| compound | symmetry | case | theory | remark | result |
|---|---|---|---|---|---|
| beta-TeI | C2/m, monoclinic | holes | r2SCAN + spin-orbit coupling | The undoped crystal's own electrons and holes change the coefficient by 10 μV/K or more up to 10¹⁸ per cm³ at 600 K and up to 10¹⁹ at 900 K, and the second set's often at heavier doping and lower temperature too. Those values, of which some even have their sign reversed, hang on the gap, and on giving electrons and holes the same relaxation time. r2SCAN usually makes a gap too narrow | Seebeck coefficient S at T = 600 K and doping concentration 1e+18 cm⁻³ 622 uV/K; Seebeck coefficient S at T = 600 K and doping concentration 1e+19 cm⁻³ 481 uV/K; Seebeck coefficient S at T = 600 K and doping concentration 1e+20 cm⁻³ 286 uV/K; Seebeck coefficient S at T = 600 K and doping concentration 1e+21 cm⁻³ 110 uV/K |
| tetragonal MoIn2O6 | P42/mnm, tetragonal | negative charge carriers (e⁻) | r2SCAN + spin-orbit coupling | - | Seebeck coefficient S at T = 600 K and doping concentration 1e+18 cm⁻³ -554 uV/K; Seebeck coefficient S at T = 600 K and doping concentration 1e+19 cm⁻³ -358 uV/K; Seebeck coefficient S at T = 600 K and doping concentration 1e+20 cm⁻³ -175 uV/K; Seebeck coefficient S at T = 600 K and doping concentration 1e+21 cm⁻³ -62 uV/K |
| monoclinic RbH2PO4·H2O | P21/c, monoclinic | negative charge carriers (e⁻) | HSE06 + spin-orbit coupling | - | Seebeck coefficient S at T = 600 K and doping concentration 1e+18 cm⁻³ -494 uV/K; Seebeck coefficient S at T = 600 K and doping concentration 1e+19 cm⁻³ -298 uV/K; Seebeck coefficient S at T = 600 K and doping concentration 1e+20 cm⁻³ -124 uV/K |
| BaMgAs2 | Fmm2 | holes | r2SCAN + spin-orbit coupling | The undoped crystal's own electrons and holes change the coefficient by 10 μV/K or more up to 10²⁰ per cm³ at 300 K, up to 10²¹ at 600 K and up to 10²¹ at 900 K, and the second set's often at heavier doping and lower temperature too. Those values, of which some even have their sign reversed, hang on the gap, and on giving electrons and holes the same relaxation time. r2SCAN usually makes a gap too narrow. HSE06 gives these bands a gap of 0.12 eV | Seebeck coefficient S at T = 600 K and doping concentration 1e+18 cm⁻³ -100 uV/K; Seebeck coefficient S at T = 600 K and doping concentration 1e+19 cm⁻³ -101 uV/K; Seebeck coefficient S at T = 600 K and doping concentration 1e+20 cm⁻³ -99 uV/K; Seebeck coefficient S at T = 600 K and doping concentration 1e+21 cm⁻³ 91 uV/K |
| HgSbAs | R3m | electrons | HSE06 + spin-orbit coupling | - | Seebeck coefficient S at T = 600 K and doping concentration 1e+18 cm⁻³ -33 uV/K; Seebeck coefficient S at T = 600 K and doping concentration 1e+19 cm⁻³ -33 uV/K; Seebeck coefficient S at T = 600 K and doping concentration 1e+20 cm⁻³ -35 uV/K; Seebeck coefficient S at T = 600 K and doping concentration 1e+21 cm⁻³ -38 uV/K |
| Mg2TaN3 | Cmc21 | electrons | HSE06 + spin-orbit coupling | - | Seebeck coefficient S at T = 600 K and doping concentration 1e+18 cm⁻³ -630 uV/K; Seebeck coefficient S at T = 600 K and doping concentration 1e+19 cm⁻³ -432 uV/K; Seebeck coefficient S at T = 600 K and doping concentration 1e+20 cm⁻³ -245 uV/K; Seebeck coefficient S at T = 600 K and doping concentration 1e+21 cm⁻³ -105 uV/K |
| tetragonal MoAl6Sr4O16 | I-4m2, tetragonal | negative charge carriers (e⁻) | r2SCAN + spin-orbit coupling | The electrons are so heavy that they may hop rather than move in bands, which the calculation assumes | Seebeck coefficient S at T = 600 K and doping concentration 1e+18 cm⁻³ -728 uV/K; Seebeck coefficient S at T = 600 K and doping concentration 1e+19 cm⁻³ -529 uV/K; Seebeck coefficient S at T = 600 K and doping concentration 1e+20 cm⁻³ -330 uV/K; Seebeck coefficient S at T = 600 K and doping concentration 1e+21 cm⁻³ -121 uV/K |
| hexagonal YBa3B9O18 | P63/m, hexagonal | negative charge carriers (e⁻) | HSE06 + spin-orbit coupling | - | Seebeck coefficient S at T = 600 K and doping concentration 1e+18 cm⁻³ -496 uV/K; Seebeck coefficient S at T = 600 K and doping concentration 1e+19 cm⁻³ -300 uV/K; Seebeck coefficient S at T = 600 K and doping concentration 1e+20 cm⁻³ -120 uV/K |
| triclinic C14H18CdO12S2 | P-1, triclinic | negative charge carriers (e⁻) | r2SCAN + spin-orbit coupling | - | Seebeck coefficient S at T = 600 K and doping concentration 1e+18 cm⁻³ -699 uV/K; Seebeck coefficient S at T = 600 K and doping concentration 1e+19 cm⁻³ -500 uV/K; Seebeck coefficient S at T = 600 K and doping concentration 1e+20 cm⁻³ -302 uV/K; Seebeck coefficient S at T = 600 K and doping concentration 1e+21 cm⁻³ -102 uV/K |
| NaCN phase III | - | holes | r2SCAN + spin-orbit coupling | - | Seebeck coefficient S at T = 600 K and doping concentration 1e+18 cm⁻³ 774 uV/K; Seebeck coefficient S at T = 600 K and doping concentration 1e+19 cm⁻³ 576 uV/K; Seebeck coefficient S at T = 600 K and doping concentration 1e+20 cm⁻³ 378 uV/K; Seebeck coefficient S at T = 600 K and doping concentration 1e+21 cm⁻³ 188 uV/K |
| monoclinic CaGe4O9 | C2, monoclinic | negative charge carriers (e⁻) | r2SCAN + spin-orbit coupling | - | Seebeck coefficient S at T = 600 K and doping concentration 1e+18 cm⁻³ -455 uV/K; Seebeck coefficient S at T = 600 K and doping concentration 1e+19 cm⁻³ -261 uV/K; Seebeck coefficient S at T = 600 K and doping concentration 1e+20 cm⁻³ -98 uV/K |
| CsSn2Cl5 | I4/mcm | electrons | HSE06 + spin-orbit coupling | - | Seebeck coefficient S at T = 600 K and doping concentration 1e+18 cm⁻³ -634 uV/K; Seebeck coefficient S at T = 600 K and doping concentration 1e+19 cm⁻³ -437 uV/K; Seebeck coefficient S at T = 600 K and doping concentration 1e+20 cm⁻³ -252 uV/K; Seebeck coefficient S at T = 600 K and doping concentration 1e+21 cm⁻³ -123 uV/K |
| orthorhombic NbY3O7 | C2221, orthorhombic | negative charge carriers (e⁻) | r2SCAN + spin-orbit coupling | - | Seebeck coefficient S at T = 600 K and doping concentration 1e+18 cm⁻³ -698 uV/K; Seebeck coefficient S at T = 600 K and doping concentration 1e+19 cm⁻³ -500 uV/K; Seebeck coefficient S at T = 600 K and doping concentration 1e+20 cm⁻³ -306 uV/K; Seebeck coefficient S at T = 600 K and doping concentration 1e+21 cm⁻³ -132 uV/K |
| ScAl(BO3)2 | R-3 | holes | HSE06 + spin-orbit coupling | - | Seebeck coefficient S at T = 600 K and doping concentration 1e+18 cm⁻³ 797 uV/K; Seebeck coefficient S at T = 600 K and doping concentration 1e+19 cm⁻³ 599 uV/K; Seebeck coefficient S at T = 600 K and doping concentration 1e+20 cm⁻³ 403 uV/K; Seebeck coefficient S at T = 600 K and doping concentration 1e+21 cm⁻³ 225 uV/K |
| La2ZnTiO6 | P21/c | electrons | HSE06 + spin-orbit coupling | - | Seebeck coefficient S at T = 600 K and doping concentration 1e+18 cm⁻³ -774 uV/K; Seebeck coefficient S at T = 600 K and doping concentration 1e+19 cm⁻³ -576 uV/K; Seebeck coefficient S at T = 600 K and doping concentration 1e+20 cm⁻³ -378 uV/K; Seebeck coefficient S at T = 600 K and doping concentration 1e+21 cm⁻³ -187 uV/K |
| monoclinic KOH | P21/c, monoclinic | negative charge carriers (e⁻) | r2SCAN + spin-orbit coupling | - | Seebeck coefficient S at T = 600 K and doping concentration 1e+18 cm⁻³ -485 uV/K; Seebeck coefficient S at T = 600 K and doping concentration 1e+19 cm⁻³ -289 uV/K; Seebeck coefficient S at T = 600 K and doping concentration 1e+20 cm⁻³ -117 uV/K |